DFT results

According to rigid-ion Morse (force field), magnesium titanate (Cmcm, no. 63) has a cell volume (20 atoms) of 201.5 Å³ and a volume per atom of 10.07 Å³.

According to DFT (r2SCAN), InGa2Sb3N6 (Amm2, no. 38) has a cell volume (24 atoms) of 369.9 Å³.

At the DFT (PBEsol) level, Mg2AuN (R3m, no. 160) shows a cell volume (hexagonal axes, Z = 3) of 170.2 Å³ and a volume per atom of 14.18 Å³.

According to MACE-MPA-0 (machine-learned potential), CsRbIn2As2O (Cm, no. 8) has a cell volume (Z = 2) of 414.3 Å³.

At the hybrid DFT (HSE06) level, Fe2Sn (P-3m1) shows a cell volume (3 atoms) of 47.09 Å³.

At the DFT (r2SCAN) level, ScNiCuZn (F-43m) shows a cell volume (16 atoms) of 222.3 Å³.

According to r²SCAN+rVV10, Rb11O5I (C2/m, no. 12) has a cell volume (Z = 2) of 986.7 Å³.

According to OFR2, Hf3Ru2Ga (P4/mmm, no. 123) has a cell volume of 101.7 Å³ and a number of atoms in the cell of 6.

At the r²SCAN+rVV10 level, Rb3Cu2I5 (Immm, no. 71) shows a cell volume (20 atoms) of 718.8 Å³.

According to DFT (r2SCAN), Pb2HfTiO6 (Imm2) has a cell volume (20 atoms) of 283.3 Å³.

At the DFT (r2SCAN) level, TlTa2Se4 (Imm2, no. 44) shows a cell volume (Z = 2) of 357.0 Å³.

At the MACE-MPA-0 (machine-learned potential) level, Pd5Ge (C2/m, no. 12) shows a cell volume (24 atoms) of 370.0 Å³.

According to EAM (force field), B19 TiPt (Pmma, no. 51) has a cell volume of 64.88 Å³ and a number of formula units Z of 2.

According to DFT (PBEsol), NaNiTe2 (C2/c, no. 15) has a cell volume (16 atoms) of 400.7 Å³.

According to hybrid DFT (HSE06), Ca2Pb (Pnma) has a cell volume (Z = 4) of 396.7 Å³.

At the DFT (r2SCAN) level, Pd5TlP (P4/mmm, no. 123) shows a cell volume (Z = 1) of 111.0 Å³ and a volume per atom of 15.86 Å³.

At the hybrid DFT (HSE06) level, CaScCu2Pb2 (P-3m1, no. 164) shows a cell volume of 134.4 Å³ and a number of atoms in the cell of 6.

At the r²SCAN+rVV10 level, GeAs2O7 (P-1, no. 2) shows a cell volume of 513.6 Å³ and a number of formula units Z of 4.

According to DFT (r2SCAN), Cr3Se8 (R-3) has a cell volume (hexagonal axes) of 689.7 Å³, a number of atoms in the cell of 33 and a volume per atom of 20.90 Å³.

According to r²SCAN+rVV10, Th4BTe2Se (P2/m) has a cell volume of 223.0 Å³ and a number of formula units Z of 1.

At the DFT (PBEsol) level, Ga3NSb2 (I-4m2) shows a cell volume (12 atoms) of 260.5 Å³.

According to DFT (LDA), Sn2CGe (P63mc) has a cell volume of 166.3 Å³, a number of formula units Z of 2 and a volume per atom of 20.78 Å³.

According to rVV10, titanium diselenide (P6_3mc, no. 186) has a cell volume (6 atoms) of 137.0 Å³.

According to PET-OMat-S (machine-learned potential), Y5Sc3C2N2S4 (Cm, no. 8) has a cell volume (Z = 2) of 547.1 Å³.